Crystal  Space group  Theory  Resistivity at 300 K [μΩ cm]  expt.
fcc Ca  Fm-3m  r2SCAN  6  resistivity = 3.6 μΩ cm (298 K, conductivity)
IrCa$_{2}$H$_{4}$  I4/mmm, No. 139  r2SCAN  33  -